First-principles data

Formula & Space group & Case & Theory & Lowest singlet exciton binding energy from the Bethe–Salpeter equation [eV] & Energy offset ΔE of the lowest optically bright exciton from the lowest singlet state [meV] & Energy spacing from the lowest singlet exciton (S$_1$) to the first nondark one [meV] & Total oscillator strength of the lowest bright exciton [per nm³] & Oscillator strength of the first bright exciton along its strongest polarization direction [per nm³] & Singlet–triplet energy gap ΔE$_{ST}$ [meV] \\
\hline
P2O5 & C2 & gap: G0W0 & the Bethe-Salpeter equation (on r2SCAN's bands) & 1.409 & 0.000 & 0.000 & 1.40 & 4.2 & 399.4 \\
CaO2 & Pa-3 & gap: G0W0 & the Bethe-Salpeter equation (on r2SCAN's bands) & 2.628 & 39 & 0.000 & 0.19 & 0.2 & 1054.4 \\
orthorhombic SnZnO$_2$ & Pca2$_1$ & gap: G0W0 & the Bethe-Salpeter equation (on r2SCAN's bands) & 0.259 & 0.000 & 0.000 & 1.15 & 3.5 & 77.7 \\